Computed values

At the HSE level, Sc<sub>2</sub>IBr<sub>2</sub> (space group C2/m, No. 12) shows a calculated minimum direct band gap of 1.18 eV, a calculated band gap in the presence of spin-orbit coupling of 0.95 eV and a calculated direct gap E<sub>g</sub>,dir with spin-orbit coupling included of 1.18 eV.
At the HSE level, AgZn2InS4 (space group I-4) shows a calculated minimum direct band gap of 2.10 eV, a ρ<sub>calc</sub> of 4.51 g/cc and a decomposition energy ΔE<sub>d</sub> (compound minus competing phases) of 13 meV per atom.
According to r2SCAN+rVV10, YAlSeS<sub>2</sub> (space group Pnma, No. 62) has a calculated minimum direct band gap of 2.50 eV.
At the HSE level, MnHfF<sub>6</sub> (manganese hafnium fluoride) (space group R-3, No. 148) shows a calculated minimum direct band gap of 6.30 eV and a calculated band gap in the presence of spin-orbit coupling of 6.23 eV.
At the HSE level, Si<sub>2</sub>O<sub>3</sub>Br<sub>2</sub> (space group I2<sub>1</sub>3, No. 199) shows a calculated minimum direct band gap of 6.07 eV and a calculated band gap in the presence of spin-orbit coupling of 5.86 eV.
At the HSE level, CuMgP<sub>2</sub>O<sub>7</sub> (space group P-1, No. 2) shows a calculated minimum direct band gap of 4.24 eV.
At the r2SCAN+rVV10 level, C<sub>10</sub>H<sub>12</sub>N<sub>2</sub>O<sub>7</sub> (space group P1, No. 1) shows a calculated minimum direct band gap of 3.24 eV.
At the HSE level, CaAu<sub>2</sub>O<sub>4</sub> (calcium gold oxide) (space group I4<sub>1</sub>/a, No. 88) shows a calculated minimum direct band gap of 3.35 eV, a calculated band gap in the presence of spin-orbit coupling of 3.18 eV and a calculated direct gap E<sub>g</sub>,dir with spin-orbit coupling included of 3.18 eV.
At the HSE level, CdAlAsTe (space group P3m1, No. 156) shows a calculated minimum direct band gap of 1.07 eV, a ρ<sub>calc</sub> of 5.02 g/cc and a decomposition energy ΔE<sub>d</sub> (compound minus competing phases) of 127 meV per atom.
According to HSE, UPu<sub>4</sub>O<sub>10</sub> (uranium plutonium oxide) (space group I4/m, No. 87) has a calculated minimum direct band gap of 0.68 eV.
At the HSE level, Pb<sub>3</sub>Te<sub>2</sub>At<sub>2</sub> (space group C2/m, No. 12) shows a calculated minimum direct band gap of 1.54 eV, a calculated band gap in the presence of spin-orbit coupling of 0.60 eV and a calculated direct gap E<sub>g</sub>,dir with spin-orbit coupling included of 0.66 eV.
According to HSE, Sr3Co2WO9 (space group C2/m) has a calculated minimum direct band gap of 2.58 eV and a calculated band gap in the presence of spin-orbit coupling of 2.27 eV.
At the HSE level, TlAg<sub>2</sub>PO<sub>4</sub> (space group I222, No. 23) shows a calculated minimum direct band gap of 2.99 eV, a calculated band gap in the presence of spin-orbit coupling of 2.69 eV and a calculated direct gap E<sub>g</sub>,dir with spin-orbit coupling included of 2.89 eV.
At the r²SCAN level, Ca3ZnO4 (space group P-1) shows a calculated minimum direct band gap of 3.46 eV.
According to HSE, C<sub>15</sub>H<sub>17</sub>CuN<sub>5</sub>O (space group P2<sub>1</sub>, No. 4) has a calculated minimum direct band gap of 2.87 eV.
At the r2SCAN+rVV10 level, TlSnCl<sub>3</sub> (thallium tin chloride) (space group Cmcm, No. 63) shows a calculated minimum direct band gap of 2.38 eV and a calculated band gap in the presence of spin-orbit coupling of 1.98 eV.
At the HSE level, C<sub>10</sub>H<sub>8</sub>BrN<sub>3</sub>O<sub>2</sub> (space group P-1, No. 2) shows a calculated minimum direct band gap of 3.40 eV and a calculated band gap in the presence of spin-orbit coupling of 3.35 eV.
At the HSE level, FrNa<sub>2</sub>TaSe<sub>4</sub> (francium sodium tantalum selenide) (space group I-42m, No. 121) shows a calculated minimum direct band gap of 2.92 eV, a calculated band gap in the presence of spin-orbit coupling of 2.85 eV and a calculated direct gap E<sub>g</sub>,dir with spin-orbit coupling included of 2.85 eV.
At the HSE level, Cs<sub>2</sub>PaOBr<sub>5</sub> (space group I4mm, No. 107) shows a calculated minimum direct band gap of 4.40 eV, a calculated band gap in the presence of spin-orbit coupling of 4.13 eV and a calculated direct gap E<sub>g</sub>,dir with spin-orbit coupling included of 4.16 eV.
At the r²SCAN level, CaCdGe<sub>2</sub>As<sub>4</sub> (space group I-4, No. 82) shows a calculated minimum direct band gap of 0.28 eV.
At the HSE level, BaMnO<sub>2</sub>Cl (space group Cmcm, No. 63) shows a calculated minimum direct band gap of 4.82 eV.
According to r2SCAN+rVV10, C<sub>16</sub>H<sub>16</sub>O<sub>2</sub>S (space group P-1, No. 2) has a calculated minimum direct band gap of 2.74 eV.
According to PBE0, Cs<sub>2</sub>MgSn<sub>3</sub>Se<sub>8</sub> (cesium magnesium tin selenide) (space group P2<sub>1</sub>2<sub>1</sub>2<sub>1</sub>, No. 19) (cell and ions relaxed in r2SCAN+rVV10) has a calculated minimum direct band gap of 2.81 eV. When Cs2MgSn3Se8 (P212121) is measured, the band gap is 1.92 eV (orthorhombic).
At the HSE level, K<sub>2</sub>Ba<sub>2</sub>O<sub>3</sub> (potassium barium oxide) (space group C2/m, No. 12) shows a calculated minimum direct band gap of 2.66 eV and a calculated band gap in the presence of spin-orbit coupling of 2.23 eV.